DFT results

compound, symmetry, case, functional, remark, result
Li₆NiF₈, Fm-3m, -, r2SCAN+U, -, ΔE_hull 30 meV per atom; mass density 3.12 g cm⁻³
Y5Zr3N8, R-3m, "Hf substituting for Zr, 1 in 6", GGA-PBEsol, -, D(E) averaged from about 0.4 eV below to about 0.4 eV above EF 0.205 states/eV per atom
Aurivillius-phase SrBi2Ta2O9, Cmc21, V on Ta's site, r2SCAN with HSE06 band edges, further charges may be stable, 0–0 transition energy for hole capture starting from charge state -1 2.39 eV; relaxation energy for hole capture in charge state -1 0.87 eV; mean phonon energy Eph for capture of a hole by the -1 charge state 80 meV; Huang–Rhys factor (lower bound) for hole capture in the -1 charge state 10.9; classical barrier for nonradiative hole capture in charge state -1 0.66 eV; peak emission energy Eem for hole capture at charge -1 (if radiative) 1.52 eV
Ba3In2(PO4)4, P21/c, -, r²SCAN, -, "single-axis rms displacement u_rms (Ba, 0 K) 0.039 Å; single-axis rms displacement u_rms (In, 0 K) 0.033 Å; single-axis rms displacement u_rms (P, 0 K) 0.041 Å; single-axis rms displacement u_rms (O, 0 K) 0.061 Å"
ilmenite-type CuVO₃, R-3, -, r2SCAN+U+rVV10, -, mass density 5.42 g cm⁻³
Mg₅Cu, P4/mmm, -, r²SCAN, -, electric field gradient (EFG) Vzz at copper nuclei 1.52 ×10²¹ V/m²; asymmetry parameter of the electric field gradient at Cu 0.00; Cu quadrupolar coupling magnitude 8.11 MHz; Cu NQR frequency ν_NQR (highest line) 4.05 MHz
WCr₇, R-3m, -, r²SCAN, -, DOS at the Fermi level (SOC included) 0.13 per eV per atom; cohesive energy with SOC 3.92 eV/atom
Ti2Co2Ni, Cmcm, -, r²SCAN, -, magnetic moment on the nickel atom -0.04 μB
La₃Au₄Si₂, C2/m, -, r²SCAN, -, C11 130 GPa; C12 71.9 GPa; C13 65.1 GPa; C22 177 GPa; C23 70.5 GPa; C33 130 GPa
YMg₂Al₉, R-3m, -, r²SCAN, "metallic, and in good metals electrons carry most of the heat", B/G ratio 2.25; longitudinal wave speed cL 6.52 km/s; vt 3.44 km/s; mean acoustic wave velocity 3.85 km/s; Debye temp. 433 K; minimum lattice thermal conductivity κ_min 1.1 W/(m K)
hafnium nitride on top of silicon(110), -, -, r2SCAN with HSE06 band edges, this method failed its lab check, φBn 0.36 eV; φBp 0.76 eV
Tl₂SnTeSe₅, Cmc2₁, -, r2SCAN+rVV10, -, mean atoms-in-molecules (AIM) charge on Tl 0.57 e; mean atoms-in-molecules (AIM) charge on Sn 1.22 e; mean atoms-in-molecules (AIM) charge on Te 0.83 e; mean atoms-in-molecules (AIM) charge on Se -0.64 e
Ca₄MgTe₂S₃, R-3m, -, r2SCAN+rVV10, -, calculated band gap Eg 1.41 eV
Fe₇Al, Fm-3m, -, GGA-PBEsol, -, mass density 7.652 g cm⁻³; average nearest-neighbor distance ⟨dNN⟩ 2.522 Å; a-axis lattice constant 7.132 Å; average of the 12 shortest interatomic distances from the Fe site 2.522 Å
Ac₂MnNpO₈, P-1, -, r²SCAN, -, magnetic moment per atom 0.00 Bohr magnetons per atom
MnNiRhSn, I-4m2, -, r²SCAN, -, magnetic moment on the manganese atom 3.91 μB; magnetic moment on the nickel atom 0.55 μB; magnetic moment on the rhodium atom 0.37 μB